We ran r²SCAN on RhZn2Ge (P63/mmc) and found that its principal EFG component V<sub>zz</sub> at the Rh site is -2.79 ×10²¹ V/m², its rhodium electric field gradient (EFG) asymmetry parameter is 0.00, its principal EFG component V<sub>zz</sub> at the Zn site is -2.35 ×10²¹ V/m², its zinc electric field gradient (EFG) asymmetry parameter is 0.00, its Zn quadrupolar coupling constant C<sub>Q</sub> (absolute value) is 6.93 MHz and its highest ν<sub>NQR</sub>(Zn) is 2.08 MHz.
When TiWRh6 (P-6m2) is calculated with r²SCAN, the principal EFG component V<sub>zz</sub> at the Ti site is -1.10 ×10²¹ V/m², the titanium electric field gradient (EFG) asymmetry parameter is 0.00, the Ti quadrupolar coupling constant C<sub>Q</sub> (absolute value) is 6.57 MHz, the highest ν<sub>NQR</sub>(Ti) is 1.41 MHz, the principal EFG component V<sub>zz</sub> at the W site is -5.17 ×10²¹ V/m² and the tungsten electric field gradient (EFG) asymmetry parameter is 0.00.
When tetragonal AgSr<sub>2</sub>O<sub>2</sub>F<sub>2</sub> (I4/mmm) is calculated with r²SCAN, the principal EFG component V<sub>zz</sub> at the Ag site is 13.2 ×10²¹ V/m², the silver electric field gradient (EFG) asymmetry parameter is 0.00, the principal EFG component V<sub>zz</sub> at the Sr site is 0.07 ×10²¹ V/m², the strontium electric field gradient (EFG) asymmetry parameter is 0.00, the Sr quadrupolar coupling constant C<sub>Q</sub> (absolute value) is 0.480 MHz and the highest ν<sub>NQR</sub>(Sr) is 0.080 MHz.
When monoclinic PbCsPSe<sub>4</sub> (P2<sub>1</sub>/m) is calculated with r2SCAN+rVV10, the principal EFG component V<sub>zz</sub> at the Cs site is 6.00 ×10²¹ V/m², the cesium electric field gradient (EFG) asymmetry parameter is 0.84, the Cs quadrupolar coupling constant C<sub>Q</sub> (absolute value) is 0.498 MHz, the highest ν<sub>NQR</sub>(Cs) is 0.099 MHz, the principal EFG component V<sub>zz</sub> at the Pb site is 15.8 ×10²¹ V/m² and the lead electric field gradient (EFG) asymmetry parameter is 0.34.
When orthorhombic CaTl<sub>2</sub>RbCl<sub>5</sub> (Immm) is calculated with r2SCAN+rVV10, the principal EFG component V<sub>zz</sub> at the Rb site is 1.67 ×10²¹ V/m², the rubidium electric field gradient (EFG) asymmetry parameter is 0.93, the Rb quadrupolar coupling constant C<sub>Q</sub> (absolute value) is 5.38 MHz, the highest ν<sub>NQR</sub>(Rb) is 3.05 MHz, the principal EFG component V<sub>zz</sub> at the Tl site is -8.43 ×10²¹ V/m² and the thallium electric field gradient (EFG) asymmetry parameter is 0.55.
We ran r²SCAN on orthorhombic CoNbB<sub>3</sub> (Cmcm) and found that its principal EFG component V<sub>zz</sub> at the Nb site is -3.52 ×10²¹ V/m², its niobium electric field gradient (EFG) asymmetry parameter is 0.96, its Nb quadrupolar coupling constant C<sub>Q</sub> (absolute value) is 27.2 MHz, its highest ν<sub>NQR</sub>(Nb) is 4.18 MHz, its principal EFG component V<sub>zz</sub> at the Co site is 2.80 ×10²¹ V/m² and its cobalt electric field gradient (EFG) asymmetry parameter is 0.27.
When tetragonal CuPdZrSi<sub>2</sub> (I-4m2) is calculated with r²SCAN, the principal EFG component V<sub>zz</sub> at the Si site is 0.65 ×10²¹ V/m² and the silicon electric field gradient (EFG) asymmetry parameter is 0.94.
We ran r²SCAN on orthorhombic PdCaSi<sub>2</sub> (Immm) and found that its principal EFG component V<sub>zz</sub> at the Pd site is -7.49 ×10²¹ V/m², its palladium electric field gradient (EFG) asymmetry parameter is 0.66, its Pd quadrupolar coupling constant C<sub>Q</sub> (absolute value) is 119 MHz and its highest ν<sub>NQR</sub>(Pd) is 33.4 MHz.
When hexagonal Sn<sub>4</sub>Ir<sub>7</sub>B<sub>3</sub> (P6<sub>3</sub>/m) is calculated with r²SCAN, the principal EFG component V<sub>zz</sub> at the B site is 0.79 ×10²¹ V/m², the B quadrupolar coupling constant C<sub>Q</sub> (absolute value) is 0.779 MHz and the highest ν<sub>NQR</sub>(B) is 0.390 MHz.
When cubic CuBC<sub>4</sub>N<sub>4</sub> (P-43m) is calculated with r²SCAN, the principal EFG component V<sub>zz</sub> at the Cu site is 0.00 ×10²¹ V/m², the principal EFG component V<sub>zz</sub> at the B site is 0.00 ×10²¹ V/m², the principal EFG component V<sub>zz</sub> at the C site is -4.41 ×10²¹ V/m², the carbon electric field gradient (EFG) asymmetry parameter is 0.00, the principal EFG component V<sub>zz</sub> at the N site is -6.59 ×10²¹ V/m² and the nitrogen electric field gradient (EFG) asymmetry parameter is 0.00.
When monoclinic BaW<sub>2</sub>O<sub>12</sub>P<sub>2</sub> (P2<sub>1</sub>/c) is calculated with r²SCAN, the principal EFG component V<sub>zz</sub> at the P site is -1.85 ×10²¹ V/m² and the phosphorus electric field gradient (EFG) asymmetry parameter is 0.61.
When tetragonal AgPdY (I4mm) is calculated with r²SCAN, the principal EFG component V<sub>zz</sub> at the Y site is 0.42 ×10²¹ V/m², the yttrium electric field gradient (EFG) asymmetry parameter is 0.00, the principal EFG component V<sub>zz</sub> at the Pd site is -5.36 ×10²¹ V/m², the palladium electric field gradient (EFG) asymmetry parameter is 0.00, the Pd quadrupolar coupling constant C<sub>Q</sub> (absolute value) is 85.5 MHz and the highest ν<sub>NQR</sub>(Pd) is 25.6 MHz.
When hexagonal ZnC (P6<sub>3</sub>/mmc) is calculated with r2SCAN+rVV10, the principal EFG component V<sub>zz</sub> at the Zn site is 10.4 ×10²¹ V/m², the zinc electric field gradient (EFG) asymmetry parameter is 0.00, the Zn quadrupolar coupling constant C<sub>Q</sub> (absolute value) is 30.7 MHz and the highest ν<sub>NQR</sub>(Zn) is 9.21 MHz.
When SrPtSb (P63/mmc) is calculated with r2SCAN+rVV10, the principal EFG component V<sub>zz</sub> at the Sb site is -6.96 ×10²¹ V/m², the antimony electric field gradient (EFG) asymmetry parameter is 0.00, the Sb quadrupolar coupling constant C<sub>Q</sub> (absolute value) is 91.3 MHz and the highest ν<sub>NQR</sub>(Sb) is 27.4 MHz.
We ran r²SCAN on tetragonal AgCu<sub>2</sub>Y<sub>3</sub> (P4/mmm) and found that its principal EFG component V<sub>zz</sub> at the Cu site is 0.27 ×10²¹ V/m², its copper electric field gradient (EFG) asymmetry parameter is 0.00, its Cu quadrupolar coupling constant C<sub>Q</sub> (absolute value) is 1.44 MHz, its highest ν<sub>NQR</sub>(Cu) is 0.718 MHz, its principal EFG component V<sub>zz</sub> at the Ag site is -0.99 ×10²¹ V/m² and its silver electric field gradient (EFG) asymmetry parameter is 0.00.
When V2SbO6 (P42nm) is calculated with r2SCAN+U, the principal EFG component V<sub>zz</sub> at the Sb site is 5.58 ×10²¹ V/m², the antimony electric field gradient (EFG) asymmetry parameter is 0.42, the Sb quadrupolar coupling constant C<sub>Q</sub> (absolute value) is 73.3 MHz and the highest ν<sub>NQR</sub>(Sb) is 21.3 MHz.
When monoclinic TiCuKS<sub>3</sub> (P2<sub>1</sub>/m) is calculated with r²SCAN, the principal EFG component V<sub>zz</sub> at the K site is -1.46 ×10²¹ V/m², the potassium electric field gradient (EFG) asymmetry parameter is 0.53, the K quadrupolar coupling constant C<sub>Q</sub> (absolute value) is 2.13 MHz, the highest ν<sub>NQR</sub>(K) is 1.11 MHz, the principal EFG component V<sub>zz</sub> at the Cu site is 1.52 ×10²¹ V/m² and the copper electric field gradient (EFG) asymmetry parameter is 0.39.
When tetragonal GaNbZr<sub>2</sub> (P4/mmm) is calculated with r²SCAN, the principal EFG component V<sub>zz</sub> at the Zr site is 2.85 ×10²¹ V/m², the zirconium electric field gradient (EFG) asymmetry parameter is 0.29, the Zr quadrupolar coupling constant C<sub>Q</sub> (absolute value) is 12.1 MHz, the highest ν<sub>NQR</sub>(Zr) is 3.58 MHz, the principal EFG component V<sub>zz</sub> at the Nb site is -2.71 ×10²¹ V/m² and the niobium electric field gradient (EFG) asymmetry parameter is 0.08.
We ran r²SCAN on PdAs2 (C2/c) and found that its principal EFG component V<sub>zz</sub> at the As site is -15.0 ×10²¹ V/m², its arsenic electric field gradient (EFG) asymmetry parameter is 0.50, its As quadrupolar coupling constant C<sub>Q</sub> (absolute value) is 113 MHz and its highest ν<sub>NQR</sub>(As) is 58.6 MHz.
We ran r2SCAN+rVV10 on monoclinic PbRbCsSe<sub>2</sub> (C2/m) and found that its principal EFG component V<sub>zz</sub> at the Cs site is -11.3 ×10²¹ V/m², its cesium electric field gradient (EFG) asymmetry parameter is 0.05, its Cs quadrupolar coupling constant C<sub>Q</sub> (absolute value) is 0.939 MHz, its highest ν<sub>NQR</sub>(Cs) is 0.201 MHz, its principal EFG component V<sub>zz</sub> at the Rb site is -4.05 ×10²¹ V/m² and its rubidium electric field gradient (EFG) asymmetry parameter is 0.05.
We ran r²SCAN on Ta3V3C (Fd-3m) and found that its principal EFG component V<sub>zz</sub> at the Ta site is -17.7 ×10²¹ V/m², its tantalum electric field gradient (EFG) asymmetry parameter is 0.26, its Ta quadrupolar coupling constant C<sub>Q</sub> (absolute value) is 1360 MHz, its highest ν<sub>NQR</sub>(Ta) is 289 MHz and its principal EFG component V<sub>zz</sub> at the C site is 0.01 ×10²¹ V/m².
We ran r2SCAN+rVV10 on monoclinic NpTl<sub>2</sub>NaS<sub>4</sub> (P2/m) and found that its principal EFG component V<sub>zz</sub> at the Na site is -0.44 ×10²¹ V/m², its sodium electric field gradient (EFG) asymmetry parameter is 0.50, its Na quadrupolar coupling constant C<sub>Q</sub> (absolute value) is 1.10 MHz and its highest ν<sub>NQR</sub>(Na) is 0.571 MHz.
When tetragonal PtPd<sub>6</sub>Ti (P4/mmm) is calculated with r²SCAN, the principal EFG component V<sub>zz</sub> at the Ti site is -1.50 ×10²¹ V/m², the titanium electric field gradient (EFG) asymmetry parameter is 0.00, the Ti quadrupolar coupling constant C<sub>Q</sub> (absolute value) is 8.94 MHz and the highest ν<sub>NQR</sub>(Ti) is 1.91 MHz.
We ran r²SCAN on CaPd6Al4 (P-6m2) and found that its principal EFG component V<sub>zz</sub> at the Ca site is -1.73 ×10²¹ V/m², its calcium electric field gradient (EFG) asymmetry parameter is 0.00, its Ca quadrupolar coupling constant C<sub>Q</sub> (absolute value) is 1.71 MHz and its highest ν<sub>NQR</sub>(Ca) is 0.365 MHz.
When TaNb2W (P4/mmm) is calculated with r²SCAN, the principal EFG component V<sub>zz</sub> at the Ta site is -0.37 ×10²¹ V/m², the tantalum electric field gradient (EFG) asymmetry parameter is 0.00, the Ta quadrupolar coupling constant C<sub>Q</sub> (absolute value) is 28.0 MHz, the highest ν<sub>NQR</sub>(Ta) is 6.00 MHz, the principal EFG component V<sub>zz</sub> at the Nb site is 3.20 ×10²¹ V/m² and the niobium electric field gradient (EFG) asymmetry parameter is 0.92.
We ran r2SCAN+rVV10 on orthorhombic C13H9CoNO5 (Imma) and found that its principal EFG component V<sub>zz</sub> at the N site is 5.35 ×10²¹ V/m², its nitrogen electric field gradient (EFG) asymmetry parameter is 0.42, its N quadrupolar coupling constant C<sub>Q</sub> (absolute value) is 2.64 MHz, its highest ν<sub>NQR</sub>(N) is 2.26 MHz, its principal EFG component V<sub>zz</sub> at the Co site is 10.1 ×10²¹ V/m² and its cobalt electric field gradient (EFG) asymmetry parameter is 0.44.
When tetragonal Ga<sub>2</sub>CoFe (P4/mmm) is calculated with r²SCAN, the principal EFG component V<sub>zz</sub> at the Fe site is -1.07 ×10²¹ V/m², the iron electric field gradient (EFG) asymmetry parameter is 0.00, the principal EFG component V<sub>zz</sub> at the Co site is 3.81 ×10²¹ V/m², the cobalt electric field gradient (EFG) asymmetry parameter is 0.00, the Co quadrupolar coupling constant C<sub>Q</sub> (absolute value) is 38.7 MHz and the highest ν<sub>NQR</sub>(Co) is 8.30 MHz.
When cubic NpGdRa<sub>2</sub>O<sub>6</sub> (Fm-3m) is calculated with r2SCAN+U, the principal EFG component V<sub>zz</sub> at the O site is 0.72 ×10²¹ V/m², the oxygen electric field gradient (EFG) asymmetry parameter is 0.80, the O quadrupolar coupling constant C<sub>Q</sub> (absolute value) is 0.444 MHz and the highest ν<sub>NQR</sub>(O) is 0.121 MHz.
We ran r²SCAN on tetragonal NiCo<sub>4</sub>Cr (P4/mmm) and found that its principal EFG component V<sub>zz</sub> at the Cr site is 0.23 ×10²¹ V/m², its chromium electric field gradient (EFG) asymmetry parameter is 0.00, its Cr quadrupolar coupling constant C<sub>Q</sub> (absolute value) is 0.844 MHz, its highest ν<sub>NQR</sub>(Cr) is 0.422 MHz, its principal EFG component V<sub>zz</sub> at the Ni site is -0.53 ×10²¹ V/m² and its nickel electric field gradient (EFG) asymmetry parameter is 0.00.
When Ni2CoSi (P4/mmm) is calculated with r²SCAN, the principal EFG component V<sub>zz</sub> at the Ni site is -3.48 ×10²¹ V/m², the nickel electric field gradient (EFG) asymmetry parameter is 0.55, the Ni quadrupolar coupling constant C<sub>Q</sub> (absolute value) is 13.6 MHz, the highest ν<sub>NQR</sub>(Ni) is 7.16 MHz, the principal EFG component V<sub>zz</sub> at the Co site is -3.94 ×10²¹ V/m² and the cobalt electric field gradient (EFG) asymmetry parameter is 0.00.
We ran r2SCAN+U on tetragonal MoGaBa<sub>2</sub>O<sub>6</sub> (I4/mmm) and found that its principal EFG component V<sub>zz</sub> at the Ba site is -4.14 ×10²¹ V/m², its barium electric field gradient (EFG) asymmetry parameter is 0.00, its Ba quadrupolar coupling constant C<sub>Q</sub> (absolute value) is 23.6 MHz, its highest ν<sub>NQR</sub>(Ba) is 11.8 MHz, its principal EFG component V<sub>zz</sub> at the Ga site is 4.46 ×10²¹ V/m² and its gallium electric field gradient (EFG) asymmetry parameter is 0.00.
We ran r2SCAN+rVV10 on monoclinic RhLa<sub>6</sub>P<sub>2</sub>S<sub>3</sub> (C2/m) and found that its principal EFG component V<sub>zz</sub> at the Rh site is 5.27 ×10²¹ V/m², its rhodium electric field gradient (EFG) asymmetry parameter is 0.58, its principal EFG component V<sub>zz</sub> at the P site is 0.75 ×10²¹ V/m² and its phosphorus electric field gradient (EFG) asymmetry parameter is 0.51.